[r²SCAN with HSE06 band edges] Ba8In8O19 (Cm): n type limit below conduction band = 0.13 eV
[r²SCAN with HSE06 band edges] Ba3Nb2O2(PO4)4 (P-1) (remark: only lower bounds): n type limit below conduction band = 0.15 eV
[r²SCAN with HSE06 band edges] Li8N2Te (I41md): n type limit below conduction band = 1.29 eV